r2SCAN+rVV10 predicts that In3SbS6 (P21/m) has a valence-band hole effective mass at an angle of 21° to the reciprocal axis a* of 1.7 m_e, a hole effective mass along the b axis of 1.8 m_e and a m_h* (21° from c) of 3.5 m_e.
r2SCAN predicts that strontium ruthenium oxide (Sr4RuO6) (R-3c) has a hole effective mass in the ab plane of 3.8 m_e and a m_h* along c of 1.6 m_e.
r2SCAN gives Li4Pu3SbS8 (R-3m) a hole effective mass in the ab plane of 31 m_e.
r2SCAN predicts that bismuth gallium iridium sulfide (BiGaIr2S6) (P21/m) has a valence-band hole effective mass at an angle of 19° to the reciprocal axis a* of 0.53 m_e, a hole effective mass along the b axis of 1.3 m_e and a m_h* (19° from c) of 1.6 m_e.
r2SCAN predicts that Pr4O4S3 (Amm2) has a hole effective mass along the b axis of 0.62 m_e, a m_h* along c of 3.1 m_e and an effective mass of holes in the a direction of 3.2 m_e.
r2SCAN predicts that tantalum rhodium antimonide (Ta4Rh5Sb5) (I-4) has a hole effective mass in the ab plane of 2.6 m_e and a m_h* along c of 0.73 m_e.
r2SCAN+rVV10 predicts that C6H8NNaO5 (Ima2) has an effective mass of holes in the a direction of 3.2 m_e, a hole effective mass along the b axis of 23 m_e and a m_h* along c of 43 m_e.
r2SCAN+U predicts that lead actinium nickel oxide (PbAc2NiO6) (C2/m) has a m_h* (⊥ bc plane) of 0.69 m_e, a m_h* along c of 1.2 m_e and a hole effective mass along the b axis of 1.2 m_e.
r2SCAN predicts that potassium metaperiodate (I41/a) has a hole effective mass in the ab plane of 13 m_e and a m_h* along c of 17 m_e.
r2SCAN gives EuTi(BO3)2 (R-3) a hole effective mass in the ab plane of 28 m_e and a m_h* along c of 26 m_e.
r2SCAN+rVV10 gives Rb2CePmS4 (P2/m) a hole effective mass along the b axis of 20 m_e.
r2SCAN predicts that La5MgRe3O16 (P-1) has a hole effective mass along a direction 25° from [1−1−1] of 17 m_e and a hole effective mass along a direction 13° from [1−11] of 18 m_e.
r2SCAN+rVV10 predicts that CsTaH2Cl8 (P-1) has a hole effective mass at 6° from the b axis of 3.1 m_e, a valence-band hole effective mass at an angle of 11° to the reciprocal axis a* of 7.8 m_e and a m_h* (11° from c) of 12 m_e.
r2SCAN predicts that ordered Ba0.4Sr0.4Ca0.2TiO3 (Pm) has a hole effective mass along the b axis of 1.0 m_e, a hole effective mass along a direction 19° from [10−1] of 1.2 m_e and a hole effective mass along a direction 18° from [101] of 29 m_e.
r2SCAN+rVV10 predicts that calcium lanthanum uranium phosphide (Ca3La2UP6) (C2/m) has a valence-band hole effective mass at an angle of 5° to the reciprocal axis a* of 0.81 m_e, a hole effective mass along the b axis of 1.3 m_e and a m_h* (5° from c) of 1.6 m_e.
r2SCAN+rVV10 predicts that C20H18O (P-1) has a hole effective mass along a direction 7° from [10−1] of 4.5 m_e, a hole effective mass along a direction 16° from [101] of 7.1 m_e and an effective mass of holes at 6° to the ac-plane normal of 27 m_e.
r2SCAN predicts that cesium promethium vanadium oxide (Cs3PmV2O8) (P-3m1) has a hole effective mass in the ab plane of 7.1 m_e and a m_h* along c of 4.3 m_e.
r2SCAN+rVV10 gives MgIBr (C2/m) a hole effective mass along the b axis of 0.34 m_e, a hole eff. mass (10° from ab-plane normal) of 15 m_e and an effective hole mass along a direction 10° from the a axis of 49 m_e.
r2SCAN+rVV10 predicts that barium gadolinium chloride (BaGdCl5) (C2/c) has an effective hole mass along a direction 19° from the a axis of 0.79 m_e, a hole eff. mass (19° from ab-plane normal) of 1.8 m_e and a hole effective mass along the b axis of 4.1 m_e.
r2SCAN+rVV10 gives Al(SH)Se (Cm) a hole effective mass along the b axis of 0.45 m_e, an effective mass of holes in the a direction of 2.6 m_e and an effective hole mass along the ab-plane normal of 28 m_e.
r2SCAN+rVV10 gives Rb3La2YSe6 (C2/m) an effective mass of holes in the a direction of 0.74 m_e, a hole effective mass along the b axis of 0.76 m_e and an effective hole mass along the ab-plane normal of 3.6 m_e.
r2SCAN gives Sr3Ga3TaSi2O14 (P321) a hole effective mass in the ab plane of 20 m_e and a m_h* along c of 2.3 m_e.
r2SCAN gives LiTlGeF6 (P312) a hole effective mass in the ab plane of 2.0 m_e and a m_h* along c of 0.94 m_e.
r2SCAN+rVV10 gives Cs3Na3PbBr8 (R-3m) a hole effective mass in the ab plane of 2.1 m_e and a m_h* along c of 15 m_e.
r2SCAN+rVV10 gives CaCeAc2P4 (P2/m) a hole effective mass along a direction 3° from [101] of 0.45 m_e, a hole effective mass along the b axis of 0.72 m_e and a hole effective mass along a direction 3° from [10−1] of 2.1 m_e.
r2SCAN+rVV10 gives BaLaAgSe2S (Cmcm) an effective mass of holes in the a direction of 0.78 m_e, a hole effective mass along the b axis of 0.81 m_e and a m_h* along c of 2.3 m_e.
r2SCAN predicts that NaAlNb(PO4)3 (R3c) has a hole effective mass in the ab plane of 1.6 m_e and a m_h* along c of 5.5 m_e.
r2SCAN predicts that β-YPS (C2/m) has an effective hole mass along a direction 31° from the a axis of 1.8 m_e, a hole effective mass along the b axis of 5.2 m_e and a hole eff. mass (31° from ab-plane normal) of 5.3 m_e.
r2SCAN+rVV10 predicts that antimony thiophosphate (C2221) has an effective mass of holes in the a direction of 0.86 m_e, a m_h* along c of 1.0 m_e and a hole effective mass along the b axis of 3.9 m_e.
r2SCAN gives CaBiSbO6 (P-31c) a hole effective mass in the ab plane of 9.8 m_e and a m_h* along c of 2.5 m_e.
r2SCAN+rVV10 gives HgInSBr (P3m1) a hole effective mass in the ab plane of 4.5 m_e and a m_h* along c of 0.23 m_e.
r2SCAN predicts that AgAlSnS4 (Imma) has a m_h* along c of 0.68 m_e, an effective mass of holes in the a direction of 0.75 m_e and a hole effective mass along the b axis of 1.1 m_e.